DFT results

## SrCuAl [C2/m]
r²SCAN results
DOS(EF): 0.50 per eV per atom

## Ca5YAg6 [Cmmm]
r²SCAN results
DOS(EF): 0.74 per eV per atom

## Ca3Zn4P2 [P-62m]
r²SCAN results
DOS(EF): 0.15 per eV per atom

## Ti4VS8 [C2/m]
r²SCAN results
DOS(EF): 0.41 per eV per atom

## Hf5Ru4In [P4/mmm]
r²SCAN results
DOS(EF): 0.34 per eV per atom

## SrCuAs2 [Cmcm]
r²SCAN results
DOS(EF): 0.28 per eV per atom

## V2Cr4Al3C3 [C2/c]
r²SCAN results
DOS(EF): 0.60 per eV per atom

## Te2Se [P-3m1]
r2SCAN+rVV10 results
DOS(EF): 0.29 per eV per atom

## MnTaSe4 [P2/m]
r2SCAN+rVV10 results
DOS(EF): 0.33 per eV per atom

## Hf2RhCu [P4/mmm]
r²SCAN results
DOS(EF): 0.74 per eV per atom

## MgPtTe2 [Immm]
r2SCAN+rVV10 results
DOS(EF): 0.12 per eV per atom

## La4AgIn12 [Im-3m]
r²SCAN results
DOS(EF): 0.44 per eV per atom

## Ti2MoSi6 [C222]
r²SCAN results
DOS(EF): 0.26 per eV per atom

## NdPt [Cmcm]
r²SCAN results
DOS(EF): 0.64 per eV per atom

## SrCu2AgSb2 [P-3m1]
r²SCAN results
DOS(EF): 0.48 per eV per atom

## Fe12GaSi3 [R-3m]
r²SCAN results
DOS(EF): 0.71 per eV per atom

## NbCoNiB2 [I-4m2]
r²SCAN results
DOS(EF): 0.41 per eV per atom

## ScMnCu4Ga2 [P4/mmm]
r²SCAN results
DOS(EF): 0.29 per eV per atom

## BaCuSb3 [Cmcm]
r2SCAN+rVV10 results
DOS(EF): 0.42 per eV per atom

## Ti6Ir5Cu [Immm]
r²SCAN results
DOS(EF): 0.89 per eV per atom

## FeNb3Se8S2 [Pm]
r2SCAN+rVV10 results
DOS(EF): 0.30 per eV per atom

## Ca3Ir4Ga7 [C2/m]
r²SCAN results
DOS(EF): 0.39 per eV per atom

## Y4CuGe8 [Pmm2]
r²SCAN results
DOS(EF): 0.32 per eV per atom

## Ag4Sb3Se8 [R-3m]
r2SCAN+rVV10 results
DOS(EF): 0.61 per eV per atom

## Hf3Ni3PdAs4 [Pm]
r²SCAN results
DOS(EF): 0.12 per eV per atom

## Ag3Te [Pm-3m]
r²SCAN results
DOS(EF): 0.20 per eV per atom

## Mn5B6 [Cmmm]
r²SCAN results
DOS(EF): 0.29 per eV per atom

## UPd2Ge2 [I4/mmm]
r²SCAN results
DOS(EF): 0.66 per eV per atom

## LiCr5Te8 [F-43m]
r2SCAN+rVV10 results
DOS(EF): 0.18 per eV per atom

## Cr3Fe3GeAs2 [P-62m]
r²SCAN results
DOS(EF): 0.63 per eV per atom

## CaYPt2In4 [Amm2]
r²SCAN results
DOS(EF): 0.43 per eV per atom

## UPuN2 [R-3m]
r²SCAN results
DOS(EF): 1.09 per eV per atom